Calculated properties

Compound  Symmetry  Method  Valence spin splitting [meV]  Valence spin splitting coefficient α [eV Å]  Conduction spin splitting [meV]  Conduction spin splitting coefficient α [eV Å]
LaRuH5  Immm  r2SCAN + SOC  0.00  0.00  0.00  0.00